First-principles data

formula & space group & method & result \\
\hline
V3HC2O2 & R-3m & GGA-PBE & unit cell volume (hexagonal axes, Z = 3) 205.7 Å³ \\
InCuAu3 & P3m1 & PET-OMat-S (machine-learned potential) & unit cell volume 99.61 Å³; number of atoms in the cell 5 \\
Re2SiGe & P21 & SevenNet-0 (machine-learned potential) & unit cell volume (8 atoms) 115.7 Å³ \\
CoLi2H5 & Cmcm & GGA-PBE & unit cell volume (32 atoms) 208.3 Å³; volume per atom 6.510 Å³ \\
gray antimony (Sb) & - & PBE+D3 & unit cell volume (hexagonal axes) 188.5 Å³; number of atoms in the cell 6; volume per atom 31.41 Å³ \\
Sr2CaGeH2 & Cmcm & r2SCANh & unit cell volume 571.7 Å³; number of formula units Z 4 \\
HgCu & Pm-3m & r²SCAN & unit cell volume (2 atoms) 32.30 Å³; volume per atom 16.15 Å³ \\
MoW2Si6 & C2/m & GGA-PBEsol & unit cell volume (18 atoms) 240.9 Å³ \\
WMoN2 & P-6m2 & GGA-PBEsol & unit cell volume (4 atoms) 40.00 Å³; volume per atom 10.00 Å³ \\
Mn3Si & Pm-3n & GGA-PBEsol & unit cell volume (Z = 2) 84.87 Å³; volume per atom 10.61 Å³ \\
AuNb3 & Pm-3n & r²SCAN & unit cell volume 141.9 Å³; number of formula units Z 2 \\
Pt5La2Ge & Cm & r²SCAN & unit cell volume 339.4 Å³; number of formula units Z 2 \\